First-principles data

With PBEsol, we obtain for ScIn₂AlO₆ (#12) a harmonic mean of the directional hole effective masses of 1.228 m0, a Hill-averaged shear modulus G_H of 89.04 GPa, a polycrystalline Young's modulus (Hill) of 229.1 GPa, a ν (Hill average) of 0.287 and a polycrystalline longitudinal elastic wave velocity v_l of 7.043 km/s.
With r²SCAN+SOC, we obtain for mobile electrons in Zn₂OS (#122) a Seebeck coefficient at room temperature and a carrier concentration of 1e+18 cm⁻³ of -281 uV/K, a Seebeck coefficient at room temperature and a carrier concentration of 1e+19 cm⁻³ of -112 uV/K and a Seebeck coefficient at room temperature and a carrier concentration of 1e+20 cm⁻³ of -30 uV/K.
Calculations on TlSr(CO₃)₂ (#15) with r2SCAN yield an occupation n_2p per O atom of 4.8 and an occupied O 2p band center relative to the Fermi level of -4.32 eV.
Calculations on AgCrF₆ (#2) with r²SCAN+U yield a Curie point of 143 K, a T_MF of 238 K, a θ_CW of -210 K, a total magnon bandwidth W_mag of 124 meV, a spin-wave stiffness constant D of 368 meV Å² and an exchange stiffness A of 1.4 pJ/m.
Calculations on Y₃ZnIn₂ (#123) with r2SCAN yield a formation energy per atom of -0.55 eV per atom.
With HSE06+SOC, we obtain for mobile electrons in NaNbS₂ (#194) a Seebeck coefficient at room temperature and a carrier concentration of 1e+18 cm⁻³ of -585 uV/K, a Seebeck coefficient at room temperature and a carrier concentration of 1e+19 cm⁻³ of -387 uV/K, a Seebeck coefficient at room temperature and a carrier concentration of 1e+20 cm⁻³ of -200 uV/K and a Seebeck coefficient at room temperature and a carrier concentration of 1e+21 cm⁻³ of -70 uV/K.
With HSE06, we obtain for Au₃Cu₅ (#65) a lowest q = 0 optical phonon frequency ν_opt (minus sign if imaginary) of 66.33 1/cm.
Calculations on glassy La₂O₃-HfO₂-ZrO₂ (molar ratio 33.3:38.7:28) with r²SCAN+rVV10 (remark: a learned potential made the glass) yield a gravimetric density of 6.972 g/cc, a Young's modulus of elasticity of 105 GPa, an average coordination number of the cations of 6.64, an average bond length d_avg of 2.318 Å and a formation energy of -3.75 eV per atom.
With r²SCAN+rVV10, we obtain for γ′-Cu₃Al(001) deposited on trigonal ZrS₂(0001) (remark: this method failed a lab check: work of separation) a work per unit area to separate the interface into two free surfaces of 0.78 J/m^2.
With HSE06, we obtain for substitutional magnesium on the bismuth site in Bi₁₀O₁₂(SeO₄)₃ (#5) (4c position, (x, y, z) = (0.24, 0.5, 0.82)) (remark: further charges may be stable) a (2+/-) CTL above the VBM of 1.24 eV and a (2+/-) CTL below the CBM of 2.67 eV.
With r2SCAN, we obtain for MgFe₂Ni₃Sb₃ (#44) (remark: the magnetic order is undecided) a largest atomic magnetic moment of 3.35 μ_B, a μ_0M_s of 0.65 T, an abs(P(E_F)) of 31 % and an energy of the lowest non-ferromagnetic order relative to the ferromagnetic state of 1 meV per magnetic atom.
With r²SCAN+rVV10, we obtain for Cs₂PdPo₂ (#71) an electron effective mass m* of 0.57 m0.